First-principles data

r²SCAN predicts that Cr2GaC (space group P63/mmc) has a chromium electric field gradient (Vzz) of 1.28 ×10²¹ V/m², an EFG asymmetry parameter η at the Cr site of 0.00, an absolute value of eQV_zz/h at the chromium nucleus of 4.64 MHz, a highest NQR transition frequency for Cr of 2.32 MHz, a gallium electric field gradient (Vzz) of -14.9 ×10²¹ V/m² and an EFG asymmetry parameter η at the Ga site of 0.00.
r²SCAN gives In6GaSn (space group P-1) a gallium electric field gradient (Vzz) of -5.06 ×10²¹ V/m², an EFG asymmetry parameter η at the Ga site of 0.54, an absolute value of eQV_zz/h at the gallium nucleus of 20.9 MHz, a highest NQR transition frequency for Ga of 11.0 MHz, a tin electric field gradient (Vzz) of -9.75 ×10²¹ V/m² and an EFG asymmetry parameter η at the Sn site of 0.33.
r²SCAN predicts that SrInGe (space group Pnma) has a strontium electric field gradient (Vzz) of 1.39 ×10²¹ V/m², an EFG asymmetry parameter η at the Sr site of 0.96, an absolute value of eQV_zz/h at the strontium nucleus of 10.3 MHz, a highest NQR transition frequency for Sr of 1.57 MHz, an indium electric field gradient (Vzz) of 5.29 ×10²¹ V/m² and an EFG asymmetry parameter η at the In site of 0.74.
r²SCAN predicts that Mg2Pd3Zn4 (space group C2/m) has a magnesium electric field gradient (Vzz) of 1.42 ×10²¹ V/m², an EFG asymmetry parameter η at the Mg site of 0.03, an absolute value of eQV_zz/h at the magnesium nucleus of 6.82 MHz and a highest NQR transition frequency for Mg of 2.04 MHz.
r²SCAN gives YNi6Ga6 (space group Immm) an yttrium electric field gradient (Vzz) of -4.50 ×10²¹ V/m² and an EFG asymmetry parameter η at the Y site of 0.06.
r²SCAN gives ZrIrP (space group Pnma) a zirconium electric field gradient (Vzz) of -4.86 ×10²¹ V/m², an EFG asymmetry parameter η at the Zr site of 0.07, an absolute value of eQV_zz/h at the zirconium nucleus of 20.7 MHz, a highest NQR transition frequency for Zr of 6.19 MHz, a phosphorus electric field gradient (Vzz) of 3.01 ×10²¹ V/m² and an EFG asymmetry parameter η at the P site of 0.26.
r²SCAN predicts that Zr4AlN2 (space group Cmcm) has an aluminum electric field gradient (Vzz) of 1.39 ×10²¹ V/m², an EFG asymmetry parameter η at the Al site of 0.02, an absolute value of eQV_zz/h at the aluminum nucleus of 4.92 MHz, a highest NQR transition frequency for Al of 1.48 MHz, a nitrogen electric field gradient (Vzz) of -1.02 ×10²¹ V/m² and an EFG asymmetry parameter η at the N site of 0.81.
r2SCAN+rVV10 predicts that Fr4O5At (space group I4) has a francium electric field gradient (Vzz) of 25.5 ×10²¹ V/m², an EFG asymmetry parameter η at the Fr site of 0.89, an astatine electric field gradient (Vzz) of -31.2 ×10²¹ V/m² and an EFG asymmetry parameter η at the At site of 0.00.
r2SCAN+rVV10 gives NpHCl5 (space group C2/c) a hydrogen electric field gradient (Vzz) of 0.59 ×10²¹ V/m², an EFG asymmetry parameter η at the H site of 0.09, an absolute value of eQV_zz/h at the hydrogen nucleus of 0.041 MHz and a highest NQR transition frequency for H of 0.032 MHz.
r²SCAN gives Mg2SbSe (space group R-3m) a magnesium electric field gradient (Vzz) of -0.55 ×10²¹ V/m², an EFG asymmetry parameter η at the Mg site of 0.00, an absolute value of eQV_zz/h at the magnesium nucleus of 2.63 MHz, a highest NQR transition frequency for Mg of 0.790 MHz, an antimony electric field gradient (Vzz) of -25.8 ×10²¹ V/m² and an EFG asymmetry parameter η at the Sb site of 0.00.
r2SCAN+rVV10 gives CsHg2VCl8 (space group P-1) a cesium electric field gradient (Vzz) of -6.39 ×10²¹ V/m², an EFG asymmetry parameter η at the Cs site of 0.50, an absolute value of eQV_zz/h at the cesium nucleus of 0.530 MHz, a highest NQR transition frequency for Cs of 0.111 MHz, a vanadium electric field gradient (Vzz) of -7.11 ×10²¹ V/m² and an EFG asymmetry parameter η at the V site of 0.48.
r²SCAN gives NaIrIn5 (space group P4/mmm) a sodium electric field gradient (Vzz) of 0.19 ×10²¹ V/m², an EFG asymmetry parameter η at the Na site of 0.00, an absolute value of eQV_zz/h at the sodium nucleus of 0.470 MHz and a highest NQR transition frequency for Na of 0.235 MHz.